Within PET-OMat-S+D3(BJ) (machine-learned potential), CsK2RbI2Br2 [I-4m2] is found to have a unit-cell volume of 720.3 Å³ and a number of formula units Z of 2.

Within DFT-PBEsol, Ca3Ag3PSb2 [P-6] is found to have a unit cell volume of 199.4 Å³, a number of atoms in the cell of 9 and a volume per atom of 22.16 Å³.

Within r²SCAN+rVV10, Rb4TlNp3Se8 [R-3m] is found to have a cell volume (hexagonal axes, Z = 3) of 1535 Å³.

PdAuAg4 [C2/m] was studied in DFT-PBEsol, where its unit cell volume (Z = 2) equals 195.5 Å³.